Q: What does DFT (PBEsol) give for MgGeN₂ (space group I-42d)?
A: The lowest optical phonon frequency at Γ (imaginary shown as negative) is 248.8 cm⁻¹, the average ε∞ is 5.137, the directionally averaged long-wavelength refractive index is 2.266 and the birefringence n∥ − n⊥ relative to the optic axis is 0.087.

Task: estimate the DFT (r2SCAN) result for Na4TcN3 (space group Cc).
Answer: volume 16.2 Å^3/atom

Task: estimate the DFT (r2SCAN) result for MnZnF₄ (space group P2₁/c) (remark: not the ground state).
Answer: maximum local spin moment 4.626 Bohr magnetons

Task: estimate the DFT (r2SCAN) result for Sr₂HfTcO₆ (space group Fm-3m).
Answer: EFG Vzz (Sr) -0.017 ×10²¹ V/m², asymmetry parameter of the electric field gradient at Sr 0.00, absolute value of eQV_zz/h at the strontium nucleus 0.124 MHz, max. NQR freq. (Sr) 0.021 MHz, EFG Vzz (Hf) -0.36 ×10²¹ V/m² and asymmetry parameter of the electric field gradient at Hf 0.00

Task: estimate the r²SCAN+U+rVV10 result for WMo₂Cl₁₂ (space group P-31m).
Answer: ΔE to next VB (same spin) 0.02 eV

Task: estimate the DFT (r2SCAN) result for MgZn3Al (space group P21/m).
Answer: density of states at the Fermi level 0.26 per eV per atom

Task: estimate the SevenNet-0 (machine-learned potential) result for Co₈Pd₃ (space group C2/m).
Answer: volume 12.3 Å^3/atom

Q: What does DFT (r2SCAN) give for Sr3LaAg4 (space group P4/mmm)?
A: The ε′(633 nm) is -1.5 and the imaginary part of the dielectric function at 633 nm is 7.6.